* Ni₃Si₂ in No. 63: r²SCAN root-mean-square Fermi speed ⟨v_F²⟩^(1/2) 2.68 10⁵ m/s, intraband plasma frequency for a-axis polarisation 1.72 eV, ħω_p,b 2.44 eV, Drude plasma frequency for E ∥ c 2.45 eV
* HfZr₂C₂ in No. 166: r²SCAN root-mean-square Fermi speed ⟨v_F²⟩^(1/2) 2.95 10⁵ m/s, intraband plasma frequency for a-axis polarisation 2.92 eV, ħω_p,b 2.92 eV, Drude plasma frequency for E ∥ c 1.67 eV, intermediate-to-minimum plasma frequency ratio 1.7
* Ir₂In₃ in No. 164: r²SCAN root-mean-square Fermi speed ⟨v_F²⟩^(1/2) 5.87 10⁵ m/s, intraband plasma frequency for a-axis polarisation 5.90 eV, ħω_p,b 5.90 eV, Drude plasma frequency for E ∥ c 4.14 eV